Simulation summary

Pb3Se4Sn [No. 123]
functional: HISS
average volume per atom: 29 A^3/atom

MoSe3SnTe [No. 6]
functional: rev-vdW-DF2
average volume per atom: 25 A^3/atom

ordered AlP0.5Sb0.5 [No. 26]
functional: HSE
average volume per atom: 25 A^3/atom

LiCu3 [Pm-3m]
functional: HSE12s
average volume per atom: 12 A^3/atom

Co3Mn [No. 194]
functional: PET-OMat-S (machine-learned potential)
average volume per atom: 10 A^3/atom

Co3CuInSn [No. 156]
functional: r²SCAN
average volume per atom: 13 A^3/atom

HfZr2N [Cmc21]
functional: r²SCAN
average volume per atom: 18 A^3/atom

LaSc2AlN4 [Pmmm]
functional: SevenNet-0 (machine-learned potential)
average volume per atom: 12 A^3/atom

TiIr4Pt [F-43m]
functional: SCAN+rVV10
average volume per atom: 15 A^3/atom

Mg4ZrAg5 [P4/mmm]
functional: r²SCAN
average volume per atom: 18 A^3/atom

CaMn2P2 [No. 139]
functional: r²SCAN
average volume per atom: 18 A^3/atom

FeV2S4 [C2/m]
functional: r²SCAN
average volume per atom: 17 A^3/atom